At the r2SCAN+rVV10 level, Na2LaCu2Te4 [No. 12] shows a unit cell volume (Z = 2) of 512.1 Å³.
At the DFT-r2SCAN level, Li3Ga [Fm-3m] (remark: doubtful) shows a unit cell volume (Z = 4) of 251.0 Å³.
At the DFT-PBE level, dhcp cobalt metal shows a unit cell volume (4 atoms) of 43.37 Å³.
At the vdW-DF-cx level, CaPbCl4 [C2/m] shows a unit cell volume of 358.4 Å³ and a number of atoms in the cell of 12.
According to PBE+D3(BJ), WSTe [No. 187] has a unit cell volume of 122.7 Å³, a number of atoms in the cell of 6 and a volume per atom of 20.45 Å³.
According to HISS+SOC, Sc2Te2S [No. 15] has a unit cell volume of 529.0 Å³, a number of formula units Z of 4 and a volume per atom of 26.45 Å³.
At the rSCAN level, GaAlAsSb [No. 156] shows a unit cell volume of 104.3 Å³ and a number of atoms in the cell of 4.
According to r2SCAN+rVV10, BeNb4Te2Cl2 [No. 139] has a unit cell volume (Z = 4) of 830.9 Å³.
According to PET-OMat-S (machine-learned potential), Ag2MnGeS4 [No. 82] has a unit cell volume (16 atoms) of 357.5 Å³ and a volume per atom of 22.35 Å³.
At the DFT-r2SCAN level, RbGaH2 [No. 62] shows a unit cell volume of 320.2 Å³ and a number of atoms in the cell of 16.
At the r2SCAN+D3(BJ) level, BaCaPd2O6 [No. 38] shows a unit cell volume of 245.4 Å³, a number of formula units Z of 2 and a volume per atom of 12.27 Å³.
At the DFT-r2SCAN level, NpSbSe [No. 129] shows a unit cell volume (Z = 2) of 158.5 Å³.
According to DFT-r2SCAN, Ba6Au3AsP2 [No. 71] has a unit cell volume of 742.1 Å³ and a number of formula units Z of 2.
At the r2SCAN+rVV10 level, GaBi [P4/nmm] shows a unit cell volume of 110.6 Å³, a number of atoms in the cell of 4 and a volume per atom of 27.66 Å³.
At the SevenNet-0 (machine-learned potential) level, lanthanum gallium oxide [No. 194] shows a unit cell volume of 144.3 Å³ and a number of atoms in the cell of 10.
According to HSE06+D3, In2TeSe [No. 187] has a unit cell volume of 246.3 Å³ and a number of formula units Z of 2.
According to DFT-PBEsol, Ca5Ga4Sn [No. 123] has a unit cell volume (10 atoms) of 243.1 Å³.
At the DFT-r2SCAN level, Li5Ga6 [No. 65] shows a unit cell volume (Z = 2) of 357.3 Å³ and a volume per atom of 16.24 Å³.
At the DFT-HSE06 level, Ca2PdPtAu2Al4 [No. 38] shows a unit cell volume (20 atoms) of 395.1 Å³.
At the DFT-PBEsol level, Rb2TlBr3 [No. 71] shows a unit cell volume of 460.0 Å³ and a number of formula units Z of 2.
According to DFT-r2SCAN, CaZrAsN [No. 129] has a unit cell volume of 153.1 Å³, a number of atoms in the cell of 8 and a volume per atom of 19.14 Å³.
At the MACE-MPA-0 (machine-learned potential) level, Ru2TaNbO8 [Immm] shows a unit cell volume (24 atoms) of 279.7 Å³.
According to r2SCAN+rVV10, CuBO2 [R-3m] has a unit cell volume (hexagonal axes) of 89.52 Å³ and a number of formula units Z of 3.
At the PET-OMAD-S (machine-learned potential) level, RbO3Br [No. 160] shows a unit cell volume (hexagonal axes) of 266.5 Å³ and a number of formula units Z of 3.